Simulation summary

[r2SCAN+rVV10] Ca₂PbS₃ in Cmcm: bulk modulus B = 62 GPa
[r2SCAN+rVV10] BaAg₂SiTeS₃ in P1: stiffness matrix element C44 = 18.1 GPa, stiffness matrix element C55 = 19.2 GPa, stiffness matrix element C66 = 16.9 GPa, stiffness matrix element C14 = 6.9 GPa, stiffness matrix element C15 = -8.2 GPa, stiffness matrix element C16 = -7.7 GPa
[r2SCAN] ScTaAl₂ in P4/mmm: total DOS at the Fermi energy calculated with SOC = 0.37 per eV per atom, cohesive energy with SOC = 5.04 eV per atom
[r2SCAN+rVV10] InPuBr₄ in C2/c: theoretical smallest direct gap = 0.87 eV, theoretical electronic band gap Eg with SOC included = 0.76 eV